Simulation summary

r²SCAN predicts that Ac2Pd2Au [Cmmm] has a bandwidth of hyperbolic dispersion of 0.00 eV and an average interband ε₂ between 800 and 2500 nm of 30.

r²SCAN gives hexagonal intermetallic Sc$_{2}$RhAl$_{3}$ [#194] a bandwidth of hyperbolic dispersion of 0.00 eV and an average interband ε₂ between 800 and 2500 nm of 43.

r²SCAN gives rhombohedral intermetallic Nd$_{3}$Pt$_{2}$ [#148] a bandwidth of hyperbolic dispersion of 0.00 eV and an average interband ε₂ between 800 and 2500 nm of 43.

r²SCAN predicts that orthorhombic intermetallic La$_{3}$Ni$_{3}$Al [#63] has a bandwidth of hyperbolic dispersion of 0.00 eV and an average interband ε₂ between 800 and 2500 nm of 50.

r²SCAN predicts that tetragonal intermetallic SrPdCuGa$_{2}$ [#129] has a bandwidth of hyperbolic dispersion of 0.00 eV and an average interband ε₂ between 800 and 2500 nm of 41.

r²SCAN gives MgNi6Ga5 [Cmmm] a bandwidth of hyperbolic dispersion of 0.00 eV and an average interband ε₂ between 800 and 2500 nm of 15.

r²SCAN gives rhombohedral strontium hafnium sulfide (SrHf$_{4}$S$_{8}$) [#166] a bandwidth of hyperbolic dispersion of 1.00 eV and an average interband ε₂ between 800 and 2500 nm of 0.85.

r²SCAN gives tetragonal intermetallic NiRh$_{3}$In$_{4}$ [#139] a bandwidth of hyperbolic dispersion of 0.00 eV and an average interband ε₂ between 800 and 2500 nm of 19.

r²SCAN predicts that orthorhombic intermetallic Mg$_{6}$Ag$_{5}$Al [#71] has a bandwidth of hyperbolic dispersion of 0.00 eV and an average interband ε₂ between 800 and 2500 nm of 34.

r²SCAN gives hexagonal intermetallic Mg$_{3}$HfZr [#186] a bandwidth of hyperbolic dispersion of 0.00 eV and an average interband ε₂ between 800 and 2500 nm of 62.

r²SCAN gives YScAg6 [C2/m] a bandwidth of hyperbolic dispersion of 0.00 eV and an average interband ε₂ between 800 and 2500 nm of 31.

r²SCAN gives monoclinic intermetallic Sr$_{2}$Pd$_{2}$Cu [#15] a bandwidth of hyperbolic dispersion of 0.00 eV and an average interband ε₂ between 800 and 2500 nm of 26.

r²SCAN gives hexagonal intermetallic Ba$_{2}$LaCu$_{6}$ [#191] a bandwidth of hyperbolic dispersion of 0.00 eV and an average interband ε₂ between 800 and 2500 nm of 29.

r²SCAN predicts that Y3Mg2Pd3In [Amm2] has a bandwidth of hyperbolic dispersion of 0.00 eV and an average interband ε₂ between 800 and 2500 nm of 39.

r²SCAN predicts that orthorhombic intermetallic MgPdZnIn [#47] has a bandwidth of hyperbolic dispersion of 0.00 eV and an average interband ε₂ between 800 and 2500 nm of 29.

r²SCAN gives Co6AlGe [P4/mmm] a bandwidth of hyperbolic dispersion of 0.00 eV and an average interband ε₂ between 800 and 2500 nm of 22.

r2SCAN+rVV10 predicts that orthorhombic bismuth telluride (Bi$_{3}$Te) [#59] has a bandwidth of hyperbolic dispersion of 0.00 eV and an average interband ε₂ between 800 and 2500 nm of 29.

r²SCAN gives Y2Ni4GaSi3 [P-4m2] a bandwidth of hyperbolic dispersion of 0.00 eV and an average interband ε₂ between 800 and 2500 nm of 30.

r²SCAN gives orthorhombic intermetallic Sc$_{5}$MgRu$_{6}$ [#71] a bandwidth of hyperbolic dispersion of 0.00 eV and an average interband ε₂ between 800 and 2500 nm of 30.

r²SCAN predicts that monoclinic intermetallic Au$_{2}$ZnSn$_{2}$ [#11] has a bandwidth of hyperbolic dispersion of 0.00 eV and an average interband ε₂ between 800 and 2500 nm of 71.

r²SCAN gives rhombohedral intermetallic AuZn$_{2}$Sn$_{4}$ [#166] a bandwidth of hyperbolic dispersion of 0.00 eV and an average interband ε₂ between 800 and 2500 nm of 98.

r2SCAN+rVV10 predicts that LaIn2Bi2 [Cmcm] has a bandwidth of hyperbolic dispersion of 0.00 eV and an average interband ε₂ between 800 and 2500 nm of 53.

r²SCAN gives trigonal intermetallic SrMgZn$_{2}$In$_{2}$ [#164] a bandwidth of hyperbolic dispersion of 0.00 eV and an average interband ε₂ between 800 and 2500 nm of 28.

r²SCAN gives Mg7InGa5 [Imm2] a bandwidth of hyperbolic dispersion of 0.00 eV and an average interband ε₂ between 800 and 2500 nm of 89.